DFT results

K2 O7 Pb1 Sn2 Sr1 [P3] was studied in PBEsol, where its cell volume V (Z = 1) equals 264.3 Å³ and its volume per atom equals 20.33 Å³.
Cs1 Rb3 Te2 [P-4m2] was studied in PBEsol, where its conventional cell volume (6 atoms) equals 310.1 Å³.
Within r²SCAN, Cd1 Hf1 O3 [Pnma] is found to have a volume of the conventional unit cell of 248.8 Å³, a number of atoms in the cell of 20 and a volume per atom of 12.44 Å³.
Au4 B4 S1 Se6 Te1 [P1] was studied in BEEF-vdW, where its unit cell volume equals 319.9 Å³ and its number of formula units Z equals 1.